ordered Hf0.5Zr0.5O2 (space group Pc, No. 7), La_Hf–Ti_Hf center, modeled as an ordered alloy by HSE (remark: the host may rearrange around La_Hf–Ti_Hf(+1)) -> magnetic moment (q = +1) 2 μ_B
HfSiO4 (space group I4_1/amd, No. 141), Al_Si–F_O center by HSE (remark: Al_Si–F_O(-2) has rearranged away from the named sites; the host may rearrange around Al_Si–F_O(-2)) -> magnetic moment (q = -2) 0 μ_B
diamond cubic Si (space group Fd-3m, No. 227), Sb_Si–Vac_Si center by HSE -> magnetic moment (q = -2) 1 μ_B
sinoite (Si2N2O), P_Si–H_i center by HSE -> magnetic moment (q = 0) 0 μ_B, magnetic moment (q = -2) 0 μ_B
CuAu-I ordered InGaAs2 (space group P-4m2), Si on Ga's site next to a vacancy of Ga, an ordered alloy by HSE (remark: Si_Ga–v_Ga(-2) can rearrange into a lower defect; Si_Ga–v_Ga can rearrange into a lower defect) -> magnetic moment (q = -2) 0 μ_B
β-Ga2O3 (space group C2/m, No. 12), F_O–Mg_Ga center by HSE -> magnetic moment (q = +1) 1 μ_B, magnetic moment (q = 0) 0 μ_B
wurtzite ZnO (space group P6_3mc, No. 186), Zn_i center by HSE -> magnetic moment (q = +2) 0 μ_B
anatase TiO2 (space group I41/amd), Mg on Ti's site next to Mg on Ti's site by HSE -> magnetic moment (q = -4) 0 μ_B
alpha-quartz SiO2 (space group P3221), S on O's site next to interstitial O by HSE -> magnetic moment (q = +1) 1 μ_B, magnetic moment (q = 0) 0 μ_B, magnetic moment (q = -2) 0 μ_B
zincblende Si0.5Ge0.5, P_Si–Vac_Ge center, modeled as an ordered alloy by HSE (remark: P_Si–v_Ge(0) can rearrange into a lower defect) -> magnetic moment (q = 0) 1 μ_B